Simulation summary

DFT (r2SCAN) gives Co3Zr2Y (No. 123) an unscreened free-carrier plasma energy ħω_p of 3.96 eV, a smallest principal value of unscreened ħω_p of 3.01 eV, a lowest plasmon energy ħω_pl of 13.72 eV, an αs (opaque sample) of 49 %, a luminous transmittance of a 10 nm thick film of 23 % and a width of the hyperbolic frequency range of 0.00 eV. DFT (r2SCAN) predicts that AlZnPd2 (No. 123) has an unscreened free-carrier plasma energy ħω_p of 7.47 eV, a smallest principal value of unscreened ħω_p of 7.32 eV, a lowest plasmon energy ħω_pl of 16.53 eV, a plasmonic quality factor −ε1/ε2 at 633 nm of 2.5, an αs (opaque sample) of 24 % and a luminous transmittance of a 10 nm thick film of 59 %. DFT (r2SCAN) gives Hf2Cu2Sn (P4/mbm) an unscreened free-carrier plasma energy ħω_p of 2.40 eV, a smallest principal value of unscreened ħω_p of 2.19 eV, a lowest plasmon energy ħω_pl of 16.21 eV, an αs (opaque sample) of 45 %, a luminous transmittance of a 10 nm thick film of 24 % and a width of the hyperbolic frequency range of 0.00 eV. DFT (r2SCAN) predicts that LaAg2As2 (I4/mmm) has an unscreened free-carrier plasma energy ħω_p of 4.38 eV, a smallest principal value of unscreened ħω_p of 3.12 eV, a lowest plasmon energy ħω_pl of 11.96 eV, an αs (opaque sample) of 50 % and a width of the hyperbolic frequency range of 0.00 eV. DFT (r2SCAN) gives RuRhAlSi (F-43m) an unscreened free-carrier plasma energy ħω_p of 4.10 eV, a lowest plasmon energy ħω_pl of 23.45 eV, an αs (opaque sample) of 51 %, a luminous transmittance of a 10 nm thick film of 31 % and an average interband ε₂ between 800 and 2500 nm of 21. DFT (r2SCAN) predicts that ZnRh2B (No. 160) has an unscreened free-carrier plasma energy ħω_p of 6.10 eV, a smallest principal value of unscreened ħω_p of 6.02 eV, a lowest plasmon energy ħω_pl of 13.12 eV, a plasmonic quality factor −ε1/ε2 at 633 nm of 0.08, an αs (opaque sample) of 42 % and a luminous transmittance of a 10 nm thick film of 35 %. DFT (r2SCAN) predicts that Rh6BaSiSb3 (No. 187) has an unscreened free-carrier plasma energy ħω_p of 3.24 eV, a lowest plasmon energy ħω_pl of 16.45 eV, an αs (opaque sample) of 46 %, a luminous transmittance of a 10 nm thick film of 21 %, a width of the hyperbolic frequency range of 0.00 eV and an average interband ε₂ between 800 and 2500 nm of 28. DFT (r2SCAN) gives Cu3Se8 (R-3) an unscreened free-carrier plasma energy ħω_p of 3.57 eV, a smallest principal value of unscreened ħω_p of 3.46 eV, a lowest plasmon energy ħω_pl of 19.80 eV, an αs (opaque sample) of 54 %, a luminous transmittance of a 10 nm thick film of 56 % and a width of the hyperbolic frequency range of 0.00 eV.